[G₀W₀@r2SCAN (with r2SCAN's spin-orbit coupling added)] RbIrS2 [R-3m]: computed direct bandgap Eg,dir (G0W0 with SOC) = 2.35 eV, computed difference between the direct and fundamental band gaps (G0W0+SOC) = 0.15 eV